DFT results

1. B1 Li1 Si1 (F-43m, no. 216): DFT-r2SCAN net magnetic moment μ 0.00 μ_B/atom
2. nickel dichloride (Imm2, no. 44): r2SCAN+U+rVV10 net magnetic moment μ 0.00 μ_B/atom
3. Ag₃RhCl₆ (silver rhodium chloride) (P2₁/c, no. 14): DFT-r2SCAN net magnetic moment μ 0.00 μ_B/atom
4. NaMnCr3S6 (C2): DFT-HSE06 net magnetic moment μ 1.27 μ_B/atom
5. Ag₃Pd₂Mo₂Cl₁₃ (silver palladium molybdenum chloride) (P-1, no. 2): r2SCAN+U+rVV10 net magnetic moment μ 0.00 μ_B/atom
6. silver bichromate (P-1, no. 2): r2SCAN+U net magnetic moment μ 0.00 μ_B/atom
7. C1 Ge1 Mn3 (Pm-3m, no. 221): DFT-r2SCAN net magnetic moment μ 0.00 μ_B/atom
8. Co4 S5 Se3 (R3, no. 146): r2SCAN+rVV10 net magnetic moment μ 0.33 μ_B/atom
9. Er2Pd2In (P4/mbm): DFT-PBE (remark: 4f moments left out) net magnetic moment μ 0.00 μ_B/atom
10. cubic CaTiO3 (Pm-3m): DFT-HSE06 net magnetic moment μ 0.00 μ_B/atom
11. MgPtAs (magnesium platinum arsenide) (F-43m, no. 216): DFT-r2SCAN net magnetic moment μ 0.00 μ_B/atom
12. Lu3 O7 Sb1 (Cmcm, no. 63): r2SCANh net magnetic moment μ 0.00 μ_B/atom